Calculated properties

| formula | symmetry | method | result |
|---|---|---|---|
| BaPoO3 | R3c | r2SCAN | unit-cell volume (hexagonal axes) 524.7 Å³; number of atoms in the cell 30 |
| BaSr2SiO5 | Fmmm | PBEsol | cell volume V (72 atoms) 1069 Å³ |
| Ge3Si2 | R3m | PET-OMAD-S (machine-learned potential) | unit-cell volume (hexagonal axes) 646.4 Å³; number of formula units Z 6 |
| HfZr2TiS8 | P-4m2 | PBE | unit cell volume 241.5 Å³; number of formula units Z 1 |
| Zn2SeTe | R3m | PET-OMAD-S (machine-learned potential) | cell volume V (hexagonal axes, 12 atoms) 302.0 Å³ |
| LiScSe2 | P-3m1 | rSCAN | unit-cell volume (Z = 1) 82.59 Å³ |
| TlYbF3 | Pm-3m | r2SCAN+rVV10 | unit cell volume (Z = 1) 89.40 Å³ |
| SrTiO3 | Amm2 | PBE | unit cell volume 123.1 Å³; number of formula units Z 2 |
| La2C | Fd-3m | r2SCAN | unit cell volume 1324 Å³; number of formula units Z 16; volume per atom 27.59 Å³ |
| Ni5SnAs2 | Immm | MACE-MPA-0 (machine-learned potential) | cell volume 222.1 Å³; number of atoms in the cell 16; volume per atom 13.88 Å³ |
| BaCu2Si2N | Fmmm | r2SCAN | unit cell volume 397.3 Å³; number of atoms in the cell 24; volume per atom 16.56 Å³ |
| low-pressure Mg3BN3 | - | r2SCAN | unit cell volume (Z = 2) 172.5 Å³ |
| HfTiB2 | P21/m | LDA | cell volume V 90.74 Å³; number of atoms in the cell 8 |
| rock-salt SnP | Fm-3m | PBEsol | volume of the conventional unit cell 167.7 Å³; number of atoms in the cell 8; volume per atom 20.96 Å³ |
| Zr5Bi3 | P6_3/mcm | PBE | unit cell volume 385.6 Å³; number of formula units Z 2 |
| ScHfZr2 | P4/mmm | HSE06 | volume of the unit cell (4 atoms) 93.77 Å³ |